First-principles data

When RhSi4O10 in P4/ncc is calculated with LDA+U (remark: another spin order may be lower), the total magnetic moment is 3.0 μB/formula unit.

We ran r²SCAN+rVV10 on MoNaGeP3 in P3m1 and found that its total magnetic moment is 0.00 μB/formula unit.